Calculated properties

[r²SCAN+rVV10] KFr4Br5 (space group No. 87): mean Bader charge (Fr) = 0.84 e, mean Bader charge (K) = 0.86 e, mean Bader charge (Br) = -0.84 e
[r2SCAN meta-GGA] Y12Ni6Pb (space group Im-3): mean Bader charge (Y) = 1.25 e, mean Bader charge (Ni) = -1.89 e, mean Bader charge (Pb) = -2.35 e
[r2SCAN meta-GGA] Rh9Ru2Mn (space group No. 2): mean Bader charge (Mn) = 0.86 e, mean Bader charge (Ru) = 0.12 e, mean Bader charge (Rh) = -0.12 e
[r2SCAN meta-GGA] MoPd6In (space group P4/mmm): mean Bader charge (Mo) = 1.05 e, mean Bader charge (Pd) = -0.31 e, mean Bader charge (In) = 0.80 e
[r²SCAN+rVV10] Sr8P2N3 (space group C2/m): mean Bader charge (Sr) = 1.33 e, mean Bader charge (P) = -2.15 e, mean Bader charge (N) = -2.02 e
[r2SCAN meta-GGA] LaBaSi2 (space group No. 63): mean Bader charge (Ba) = 1.04 e, mean Bader charge (La) = 1.12 e, mean Bader charge (Si) = -1.08 e
[r2SCAN meta-GGA] Y2Pt3AgSn4 (space group P-4m2): mean Bader charge (Y) = 1.78 e, mean Bader charge (Pt) = -1.52 e, mean Bader charge (Ag) = -0.39 e, mean Bader charge (Sn) = 0.35 e
[r2SCAN meta-GGA] LaYCu2O2S2 (space group P4mm): mean Bader charge (La) = 2.03 e, mean Bader charge (Y) = 2.17 e, mean Bader charge (Cu) = 0.43 e, mean Bader charge (O) = -1.37 e, mean Bader charge (S) = -1.16 e
[r2SCAN meta-GGA] Zn4AgPd (space group No. 65): mean Bader charge (Pd) = -0.62 e, mean Bader charge (Ag) = -0.28 e, mean Bader charge (Zn) = 0.22 e
[r2SCAN meta-GGA] Ga2AuCuCa (space group No. 119): mean Bader charge (Ca) = 1.44 e, mean Bader charge (Cu) = -0.25 e, mean Bader charge (Au) = -1.07 e, mean Bader charge (Ga) = -0.06 e
[r²SCAN+rVV10] C13H10O4 (space group No. 2): mean Bader charge (C) = 0.26 e, mean Bader charge (H) = 0.15 e, mean Bader charge (O) = -1.20 e
[r2SCAN meta-GGA] Pt9YLa2 (space group No. 166): mean Bader charge (La) = 1.59 e, mean Bader charge (Y) = 1.91 e, mean Bader charge (Pt) = -0.56 e
[r2SCAN meta-GGA] WTi4C5 (space group No. 166): mean Bader charge (Ti) = 1.80 e, mean Bader charge (W) = 1.75 e, mean Bader charge (C) = -1.79 e
[r²SCAN+rVV10] C22H18O6 (space group No. 5): mean Bader charge (C) = 0.26 e, mean Bader charge (H) = 0.07 e, mean Bader charge (O) = -1.18 e
[r2SCAN meta-GGA] BaTa(PO4)2 (space group C2/m): mean Bader charge (Ba) = 1.72 e, mean Bader charge (Ta) = 2.72 e, mean Bader charge (P) = 3.89 e, mean Bader charge (O) = -1.53 e
[r2SCAN meta-GGA] Ga2Y3Ge3 (space group No. 108): mean Bader charge (Y) = 1.61 e, mean Bader charge (Ga) = -0.48 e, mean Bader charge (Ge) = -1.29 e